Computed values

DFT-r2SCAN gives Fe₁₅Rh (Pm3̄m, no. 221) an E above hull of 3 meV per atom, an E_coh of 4.75 eV atom⁻¹, a density of states at the Fermi level of 0.75 per eV per atom, a Sommerfeld parameter γ from the bare DOS at E_F of 28.2 mJ/(mol K²) and a mass per unit volume of 8.18 g/cm3.

DFT-r2SCAN gives Eu3MnAlS7 (P63) an E above hull of 12 meV per atom, an E_coh of 4.58 eV atom⁻¹, a density of states at the Fermi level of 1.00 per eV per atom, a Sommerfeld parameter γ from the bare DOS at E_F of 28.3 mJ/(mol K²) and a mass per unit volume of 4.68 g/cm3.

DFT-r2SCAN gives Ti₂Ni₁₂P₇ (P6̄, no. 174) an E above hull of 0.0 meV per atom, an E_coh of 4.94 eV atom⁻¹, a density of states at the Fermi level of 0.40 per eV per atom, a Sommerfeld parameter γ from the bare DOS at E_F of 19.5 mJ/(mol K²) and a mass per unit volume of 7.07 g/cm3.

DFT-r2SCAN gives V₇Ir (I4/mmm, no. 139) an E above hull of 0.0 meV per atom, an E_coh of 5.29 eV atom⁻¹, a density of states at the Fermi level of 0.89 per eV per atom, a Sommerfeld parameter γ from the bare DOS at E_F of 16.88 mJ/(mol K²), a mass per unit volume of 8.63 g/cm3 and a formation energy E_f calculated with spin–orbit coupling (SOC) of -0.314 eV atom⁻¹.

DFT-r2SCAN predicts that ScZn₄Ga (P6/mmm, no. 191) has an E above hull of 98 meV per atom, an E_coh of 2.36 eV atom⁻¹, a density of states at the Fermi level of 0.34 per eV per atom, a Sommerfeld parameter γ from the bare DOS at E_F of 4.80 mJ/(mol K²) and a mass per unit volume of 6.51 g/cm3.

r²SCAN+rVV10 predicts that Y2PTe (P63/mmc) has an E above hull of 0.0 meV per atom, an E_coh of 5.52 eV atom⁻¹, a density of states at the Fermi level of 0.42 per eV per atom, a Sommerfeld parameter γ from the bare DOS at E_F of 4.00 mJ/(mol K²), a mass per unit volume of 5.43 g/cm3 and a formation energy E_f calculated with spin–orbit coupling (SOC) of -1.833 eV atom⁻¹.

DFT-r2SCAN gives Mn₅Si₂ (P4₁2₁2, no. 92) an E above hull of 74 meV per atom, an E_coh of 3.88 eV atom⁻¹, a density of states at the Fermi level of 0.62 per eV per atom, a Sommerfeld parameter γ from the bare DOS at E_F of 10.29 mJ/(mol K²) and a mass per unit volume of 6.14 g/cm3. In the lab, it shows a density of 6.353 g/cm³ (low-temperature, Mn5Si2 type).

DFT-r2SCAN gives LaPdPtIn (R3m) an E above hull of 32 meV per atom, an E_coh of 4.96 eV atom⁻¹, a density of states at the Fermi level of 0.52 per eV per atom, a Sommerfeld parameter γ from the bare DOS at E_F of 4.88 mJ/(mol K²), a mass per unit volume of 10.32 g/cm3 and a formation energy E_f calculated with spin–orbit coupling (SOC) of -0.915 eV atom⁻¹.

DFT-r2SCAN gives Mg2Cu3Ga4 (Fmmm) an E above hull of 41 meV per atom, an E_coh of 3.09 eV atom⁻¹, a density of states at the Fermi level of 0.35 per eV per atom, a Sommerfeld parameter γ from the bare DOS at E_F of 7.38 mJ/(mol K²) and a mass per unit volume of 6.22 g/cm3.

DFT-r2SCAN predicts that Ti₆MoCo₅ (Immm, no. 71) has an E above hull of 10 meV per atom, an E_coh of 5.13 eV atom⁻¹, a density of states at the Fermi level of 0.50 per eV per atom, a Sommerfeld parameter γ from the bare DOS at E_F of 14.3 mJ/(mol K²) and a mass per unit volume of 6.86 g/cm3.

r²SCAN+rVV10 gives Ag₂AuGeSe₄ (I4̄, no. 82) an E above hull of 92 meV per atom, an E_coh of 3.23 eV atom⁻¹, a density of states at the Fermi level of 0.76 per eV per atom, a Sommerfeld parameter γ from the bare DOS at E_F of 14.24 mJ/(mol K²), a mass per unit volume of 6.63 g/cm3 and a formation energy E_f calculated with spin–orbit coupling (SOC) of -0.101 eV atom⁻¹.

DFT-r2SCAN predicts that Ag₇As (Fm3̄m, no. 225) has an E above hull of 69 meV per atom, an E_coh of 2.80 eV atom⁻¹, a density of states at the Fermi level of 0.23 per eV per atom, a Sommerfeld parameter γ from the bare DOS at E_F of 4.32 mJ/(mol K²) and a mass per unit volume of 9.85 g/cm3.

DFT-r2SCAN gives Y₇PS₅ (C2/m, no. 12) an E above hull of 54 meV per atom, an E_coh of 5.62 eV atom⁻¹, a density of states at the Fermi level of 0.45 per eV per atom, a Sommerfeld parameter γ from the bare DOS at E_F of 13.8 mJ/(mol K²) and a mass per unit volume of 4.68 g/cm3.

DFT-r2SCAN predicts that La5Pt3Cu2Al15 (I4mm) has an E above hull of 0.0 meV per atom, an E_coh of 4.69 eV atom⁻¹, a density of states at the Fermi level of 0.42 per eV per atom, a Sommerfeld parameter γ from the bare DOS at E_F of 24.8 mJ/(mol K²), a mass per unit volume of 5.99 g/cm3 and a formation energy E_f calculated with spin–orbit coupling (SOC) of -0.756 eV atom⁻¹.

DFT-r2SCAN gives Ti₅Ni₄Ir (P4/mmm, no. 123) an E above hull of 67 meV per atom, an E_coh of 5.38 eV atom⁻¹, a density of states at the Fermi level of 0.78 per eV per atom, a Sommerfeld parameter γ from the bare DOS at E_F of 18.3 mJ/(mol K²), a mass per unit volume of 8.04 g/cm3 and a formation energy E_f calculated with spin–orbit coupling (SOC) of -0.460 eV atom⁻¹.

DFT-r2SCAN gives ZnGa₃ (Pm3̄m, no. 221) an E above hull of 129 meV per atom, an E_coh of 2.37 eV atom⁻¹, a density of states at the Fermi level of 0.30 per eV per atom, a Sommerfeld parameter γ from the bare DOS at E_F of 2.80 mJ/(mol K²) and a mass per unit volume of 6.75 g/cm3.